DFT results

1. Mn3Si [P6_3/mmc, no. 194]: HSE06 hybrid DFT (remark: not the ground state) calculated bandgap energy 0.00 eV; vs observed: Mn3Si (Fm-3m): band gap 0 eV (metallic, no gap)
2. NaCaCl3(10-14) surface [R-3, no. 148]: r2SCAN+rVV10 specific surface energy 0.33 J/m2
3. YZn4Si2 [Cmmm]: r2SCAN meta-GGA Y 4d partial density of states at the Fermi level per eV per Y atom 0.36, Zn 3d partial density of states at the Fermi level per eV per Zn atom 0.010, Si 3p partial density of states at the Fermi level per eV per Si atom 0.20
4. NbPS [Immm, no. 71]: HSE06 hybrid DFT calculated bandgap energy 0.00 eV; vs observed: band gap 0 eV (a metal, no gap)
5. PtAuTeO6 [C2/c, no. 15]: HSE06 hybrid DFT maximum absolute site-projected moment within Au spheres 0.54 Bohr magnetons
6. AuSb2 [Pnnm, no. 58], on the lattice of PdSb2: DFT (PBEsol) lowest zone-center optical phonon frequency (negative if imaginary) 33.65 cm-1
7. TbTi2Ga4 [I4/mmm]: r2SCAN meta-GGA ħω_p 2.64 eV, root-mean-square Fermi velocity 3.05 ×10⁵ m/s, ρλ 23.6 ×10⁻¹⁶ Ω m², lowest free-carrier plasma energy 2.43 eV, ω_p,max 3.02 eV, ρλ product along the best axis 19.6 ×10⁻¹⁶ Ω m²
8. Rb6H4S [Cmcm, no. 63]: HSE06 hybrid DFT calculated direct gap E_g^dir 3.41 eV, calculated energy gap including spin-orbit interaction 3.41 eV
9. Mo2BC [Cmcm]: r2SCAN meta-GGA mean vibrational wavenumber of the Mo sublattice 199 cm-1, mean vibrational wavenumber of the B sublattice 583 cm-1, mean vibrational wavenumber of the C sublattice 578 cm-1
10. Sc4Co2IrCu [R-3m, no. 166]: r2SCAN meta-GGA magnetization M 0.00 Bohr magnetons per atom
11. Sr2PdTiO6 [I4/m, no. 87]: r2SCAN meta-GGA electric field gradient V_zz at Sr -2.85 ×10²¹ V/m², quadrupole asymmetry parameter for strontium 0.00, magnitude of the Sr quadrupole coupling constant 21.0 MHz, max. NQR freq. (Sr) 3.50 MHz, electric field gradient V_zz at Ti 0.77 ×10²¹ V/m², quadrupole asymmetry parameter for titanium 0.00
12. Ca3Sn2PbTe6 [C2/m]: DFT-LDA atomic volume 31.1 Å^3/atom
13. wurtzite AlN [P6_3mc, no. 186], hydrogen at an interstitial site adjacent to a substitutional germanium impurity at the aluminum site: HSE06 hybrid DFT metastable E(+/2+) - E_VBM 3.59 eV, metastable E_CBM - E(+/2+) 2.01 eV, metastable E(0/+) - E_VBM 1.80 eV, metastable E_CBM - E(0/+) 3.80 eV, metastable E(−/0) - E_VBM 5.54 eV, metastable E_CBM - E(−/0) 0.06 eV
14. AgCuAl2O4 [P-6m2, no. 187]: r2SCAN meta-GGA phonon cutoff frequency 855 cm-1, maximum ω_LO(Γ) 855 cm-1, average phonon frequency 405 cm-1, Θ_D from the first moment of the phonon DOS 777 K, maximum phonon gap 0 cm-1, ZPVE 75.3 meV per atom
15. Ni3Si2 [R-3m]: PBEsol+DMFT calculated bandgap energy 0.00 eV
16. Pd8TeS [P-4], +1.5% shear strain between [110] and [001]: r2SCAN+SOC near-Fermi-level density of states (DOS, window half-width ≈ 0.2 eV) 0.459 states/eV per atom
17. MgSc2Pd3 [P4/mmm, no. 123], +3.6% uniaxial strain along [110], other dimensions held: mBEEF (remark: doubtful) near-Fermi-level density of states (DOS, window half-width ≈ 0.2 eV) 0.466 states/eV per atom
18. scheelite-type NaReO4, p-type carriers: r2SCAN with spin–orbit coupling thermopower at 300 K for a doping level of 1e+18 cm⁻³ 696 μV/K, thermopower at 300 K for a doping level of 1e+19 cm⁻³ 499 μV/K, thermopower at 300 K for a doping level of 1e+20 cm⁻³ 310 μV/K, thermopower at 300 K for a doping level of 1e+21 cm⁻³ 162 μV/K
19. Mg2RuAl3 [P6_3/mmc, no. 194]: r2SCAN meta-GGA closest Ru–Al contact distance 2.57 angstrom, closest Mg–Al contact distance 2.96 angstrom
20. YTa3V2Fe12 [I-4m2, no. 119], u: 6.6, double counting: fixed, bands: pbesol, kelvin: 600: PBEsol+DMFT at 600 K with U = 6.6 eV and a fixed double counting DMFT magnetic-ion character of the band-edge states (lesser of the two edge values, 0 if there is no gap or a broad band defines it) 0.00 %
21. ScI3 [R-3, no. 148], lithium at an interstitial site: r2SCAN+rVV10 with HSE06 band edges (remark: further charges may be stable) emission bandwidth at 300 K for hole capture by a center of charge 0 0.34 eV
22. Zn2MoO4(SeO3) [P2_1, no. 4], electron transport: HSE06 with spin–orbit coupling thermopower at 900 K for a doping level of 1e+18 cm⁻³ -803 μV/K, thermopower at 900 K for a doping level of 1e+19 cm⁻³ -605 μV/K, thermopower at 900 K for a doping level of 1e+20 cm⁻³ -406 μV/K, thermopower at 900 K for a doping level of 1e+21 cm⁻³ -208 μV/K
23. In2Al3P2Sb3 [R3m], at 0.5 GPa: r2SCAN meta-GGA cell length a 4.268 angstrom, lattice parameter c 52.49 angstrom, ρ_calc 4.439 g/cc, mean distance to the closest neighbouring atom 2.564 angstrom, minimum first-shell coordination distance d_min of Sb 2.632 angstrom, d_max from Sb to its first coordination shell 2.799 angstrom
24. marcasite FeTe2(100) surface [Pnnm, no. 58], Te-terminated, with Fe beneath: r2SCAN meta-GGA specific surface energy 1.19 J/m2